r2SCAN+rVV10 gives rhombohedral Co$_2$Ni$_5$Ga$_4$Sb$_4$ [R$\bar{3}$m, #166] a unit cell volume (hexagonal axes) of 673.2 Å³, a number of atoms in the cell of 45 and a volume per atom of 14.96 Å³.